Calculated properties

DFT (LDA) run on Ni3Pt in Cmmm finished: total spin moment = 1.94 μB/formula unit
rVV10 run on HfS6VZr in Cm (remark: another spin order may be lower) finished: total spin moment = 1.00 μB/formula unit